Computed values

## orthorhombic strontium palladium scandium selenide (SrPdScSe₃) [Cmcm, #63]
DFT-r2SCAN results
magnitude of CQ(Sc): 5.77 MHz
Sc NQR frequency ν_NQR (highest line): 1.19 MHz

## tetragonal Ba₂PdPt₃Zn₄ intermetallic [P4̄m2, #115]
DFT-r2SCAN results
magnitude of CQ(Pd): 178 MHz
Pd NQR frequency ν_NQR (highest line): 53.5 MHz

## orthorhombic ordered Zr₀.₅Ti₀.₅Pd₂ [Cmcm, #63]
DFT-r2SCAN results
magnitude of CQ(Ti): 11.7 MHz
Ti NQR frequency ν_NQR (highest line): 2.48 MHz

## hexagonal yttrium zinc aluminum germanide (Y₃ZnAl₃Ge₂) [P6̄2m, #189]
DFT-r2SCAN results
magnitude of CQ(Ge): 42.2 MHz
Ge NQR frequency ν_NQR (highest line): 7.03 MHz

## cubic bismuth cobalt sulfide (BiCoS) [P2₁3, #198]
DFT-r2SCAN results
magnitude of CQ(Co): 16.7 MHz
Co NQR frequency ν_NQR (highest line): 3.59 MHz
principal component of the electric field gradient at the sulfur site: 1.11 ×10²¹ V/m²
η of the EFG at S: 0.00
magnitude of CQ(S): 1.86 MHz
S NQR frequency ν_NQR (highest line): 0.928 MHz

## ScMg2In4 [Cmmm]
DFT-r2SCAN results
magnitude of CQ(Mg): 1.81 MHz
Mg NQR frequency ν_NQR (highest line): 0.540 MHz

## trigonal TiV₃W₂ intermetallic [P3̄m1, #164]
DFT-r2SCAN results
magnitude of CQ(V): 1.49 MHz
V NQR frequency ν_NQR (highest line): 0.319 MHz

## hexagonal barium calcium silicide (BaCaSi) [P6̄2m, #189]
DFT-r2SCAN results
magnitude of CQ(Ca): 1.63 MHz
Ca NQR frequency ν_NQR (highest line): 0.350 MHz

## tetragonal calcium nickel fluoride (Ca₂NiF₆) [P4₂/mnm, #136]
r²SCAN+U results
magnitude of CQ(Ni): 2.81 MHz
Ni NQR frequency ν_NQR (highest line): 1.43 MHz

## monoclinic thallium lanthanum bismuth selenide (Tl₂LaBiSe₄) [P2/m, #10]
r²SCAN+rVV10 results
magnitude of CQ(Bi): 54.1 MHz
Bi NQR frequency ν_NQR (highest line): 8.54 MHz

## tetragonal Sc₂RuCu intermetallic [P4/mmm, #123]
DFT-r2SCAN results
magnitude of CQ(Ru): 96.6 MHz
Ru NQR frequency ν_NQR (highest line): 29.0 MHz
principal component of the electric field gradient at the copper site: 0.88 ×10²¹ V/m²
η of the EFG at Cu: 0.00
magnitude of CQ(Cu): 4.70 MHz
Cu NQR frequency ν_NQR (highest line): 2.35 MHz

## monoclinic zirconium tantalum selenide (Zr₂TaSe₆) [C2/m, #12]
r²SCAN+rVV10 results
magnitude of CQ(Ta): 1109 MHz
Ta NQR frequency ν_NQR (highest line): 228 MHz

## Ni5Zn2GaB2 [P4/mbm]
DFT-r2SCAN results
magnitude of CQ(Ga): 9.10 MHz
Ga NQR frequency ν_NQR (highest line): 4.55 MHz
principal component of the electric field gradient at the boron site: -0.66 ×10²¹ V/m²
η of the EFG at B: 0.62
magnitude of CQ(B): 0.650 MHz
B NQR frequency ν_NQR (highest line): 0.345 MHz

## ZnTi(SO4)3 [R3c]
DFT-r2SCAN results
magnitude of CQ(Ti): 3.57 MHz
Ti NQR frequency ν_NQR (highest line): 0.765 MHz
principal component of the electric field gradient at the sulfur site: -3.83 ×10²¹ V/m²
η of the EFG at S: 0.33
magnitude of CQ(S): 6.43 MHz
S NQR frequency ν_NQR (highest line): 3.27 MHz

## hexagonal barium lanthanum palladium boride (BaLaPd₈B₂) [P6/mmm, #191]
DFT-r2SCAN results
magnitude of CQ(La): 108 MHz
La NQR frequency ν_NQR (highest line): 23.1 MHz
principal component of the electric field gradient at the boron site: -0.58 ×10²¹ V/m²
η of the EFG at B: 0.00
magnitude of CQ(B): 0.574 MHz
B NQR frequency ν_NQR (highest line): 0.287 MHz

## tetragonal BaLaCuCoO₅ [P4mm, #99]
r²SCAN+U results
magnitude of CQ(La): 52.8 MHz
La NQR frequency ν_NQR (highest line): 11.3 MHz
principal component of the electric field gradient at the copper site: -11.1 ×10²¹ V/m²
η of the EFG at Cu: 0.00
magnitude of CQ(Cu): 58.8 MHz
Cu NQR frequency ν_NQR (highest line): 29.4 MHz

## Ca2MgGe2O7 [P-421m]
DFT-r2SCAN results
magnitude of CQ(Mg): 0.314 MHz
Mg NQR frequency ν_NQR (highest line): 0.094 MHz
principal component of the electric field gradient at the germanium site: 9.93 ×10²¹ V/m²
η of the EFG at Ge: 0.75
magnitude of CQ(Ge): 47.1 MHz
Ge NQR frequency ν_NQR (highest line): 7.48 MHz

## Sc4MgPdZn2 [R-3m]
DFT-r2SCAN results
magnitude of CQ(Pd): 84.5 MHz
Pd NQR frequency ν_NQR (highest line): 25.4 MHz
principal component of the electric field gradient at the zinc site: 1.40 ×10²¹ V/m²
η of the EFG at Zn: 0.00
magnitude of CQ(Zn): 4.14 MHz
Zn NQR frequency ν_NQR (highest line): 1.24 MHz

## monoclinic ordered Hf₀.₅Ti₀.₅Se₂ [C2/m, #12]
r²SCAN+rVV10 results
magnitude of CQ(Ti): 10.2 MHz
Ti NQR frequency ν_NQR (highest line): 2.18 MHz

## tetragonal Ni₅GaBi intermetallic [P4/mmm, #123]
DFT-r2SCAN results
magnitude of CQ(Bi): 257 MHz
Bi NQR frequency ν_NQR (highest line): 42.8 MHz

## orthorhombic Cr₂CoNi₆ intermetallic [Fmmm, #69]
DFT-r2SCAN results
magnitude of CQ(Co): 32.8 MHz
Co NQR frequency ν_NQR (highest line): 6.89 MHz

## tetragonal La₂Pt₃Ga₄Al intermetallic [P4̄m2, #115]
DFT-r2SCAN results
magnitude of CQ(Al): 6.40 MHz
Al NQR frequency ν_NQR (highest line): 1.92 MHz

## orthorhombic Ca₃Mg₂Pt₃In intermetallic [Amm2, #38]
DFT-r2SCAN results
magnitude of CQ(In): 81.9 MHz
In NQR frequency ν_NQR (highest line): 12.9 MHz

## Sr2CaMg5 [I4/mmm]
DFT-r2SCAN results
magnitude of CQ(Ca): 0.202 MHz
Ca NQR frequency ν_NQR (highest line): 0.043 MHz